Computed values

* Sr2HgAsP (space group Cmc2_1): r2SCAN+rVV10 effective mass of holes in the a direction 0.18 m₀, hole effective mass along b 0.88 m₀, hole effective mass along c 1.3 m₀
* wurtzite AlAs (space group P6_3mc): r²SCAN mh* (ab plane) 0.73 m₀, hole effective mass along c 1.1 m₀
* CaSn2O5 (space group P-1): r²SCAN m*h (6° off [11−1]) 2.6 m₀, hole effective mass at 23° from the normal to the ac plane 5.1 m₀, mh at 14° to [100] 8.4 m₀
* Ca2AlOsO6 (calcium aluminum osmium oxide) (space group P2_1/c): r²SCAN mh at 7° to [100] 1.5 m₀, hole effective mass along b 1.6 m₀, hole eff. mass (7° from ab-plane normal) 7.2 m₀
* KTcF8 (potassium technetium fluoride) (space group P4/nmm): r²SCAN mh* (ab plane) 12 m₀
* C16H20O (space group P2_1): r2SCAN+rVV10 hole effective mass along b 0.97 m₀
* Na2YRhO4 (sodium yttrium rhodium oxide) (space group P2/m): r²SCAN effective mass of holes in the [10−1] direction 1.9 m₀, hole effective mass along b 2.2 m₀, m*h (6° off [101]) 3.5 m₀
* Tl2USnS4 (thallium uranium tin sulfide) (space group P2/m): r2SCAN+rVV10 hole effective mass along b 0.68 m₀
* Cu2Cr3TaS8 (copper chromium tantalum sulfide) (space group Pmna): r²SCAN hole effective mass along b 0.32 m₀, hole effective mass along c 1.1 m₀, effective mass of holes in the a direction 1.6 m₀
* KVCl2F2 (space group Cmmm): r2SCAN+U hole effective mass along b 9.4 m₀, effective mass of holes in the a direction 20 m₀, hole effective mass along c 43 m₀
* BiPdScSe3 (bismuth palladium scandium selenide) (space group P2_1/m): r2SCAN+rVV10 hole effective mass along b 0.31 m₀, effective mass of holes in the a direction 1.3 m₀, effective mass of holes along c* 16 m₀
* Fe10O11F9 (space group P1): r2SCAN+U m*h (11° off [1−10]) 0.41 m₀, m*h (11° off [110]) 5.4 m₀
* C15H18ClNO (space group P2_1): r2SCAN+rVV10 hole effective mass along b 9.1 m₀, mh at 7° to [100] 9.5 m₀, hole eff. mass (7° from ab-plane normal) 36 m₀
* Rb3SF (space group P4/mbm): r2SCAN+rVV10 mh* (ab plane) 2.4 m₀, hole effective mass along c 13 m₀
* Lu3SCl7 (space group P3m1): r2SCAN+rVV10 hole effective mass along c 3.2 m₀
* ordered KSbTe0.5S1.5 (space group P1): r2SCAN+rVV10 effective mass of holes in the a direction 0.34 m₀, hole eff. mass (16° from ab-plane normal) 2.2 m₀, hole effective mass at 10° from the normal to the ac plane 2.9 m₀
* Li2SrPbCl6 (space group R3): r2SCAN+rVV10 mh* (ab plane) 3.0 m₀, hole effective mass along c 35 m₀
* MgAl2Se4 (magnesium aluminum selenide) (space group I-42m): r2SCAN+rVV10 mh* (ab plane) 0.74 m₀, hole effective mass along c 7.9 m₀
* Li2CuO2 (space group C2/m): r²SCAN effective mass of holes along c* 2.7 m₀, hole effective mass along b 7.3 m₀, effective mass of holes in the a direction 22 m₀
* Pr2Mn2O3Se2 (space group I4/mmm): r²SCAN mh* (ab plane) 1.1 m₀, hole effective mass along c 24 m₀
* K3PaTe4 (potassium protactinium telluride) (space group Cmmm): r2SCAN+rVV10 hole effective mass along c 1.2 m₀, effective mass of holes in the a direction 1.3 m₀, hole effective mass along b 2.2 m₀
* RhIrCl6 (rhodium iridium chloride) (space group C2): r2SCAN+rVV10 m*h (13° off [10−1]) 2.2 m₀, hole effective mass along b 3.1 m₀, m*h (14° off [101]) 3.9 m₀
* C22H18Cl4O4 (space group C2/m): r2SCAN+rVV10 hole effective mass along b 0.38 m₀, effective mass of holes in the a direction 3.5 m₀
* Rb2K2Sb2O5 (space group Cm): r²SCAN effective mass of holes at 16° to the c-axis 4.5 m₀, hole mass 16° off the bc-plane normal 8.8 m₀, hole effective mass along b 12 m₀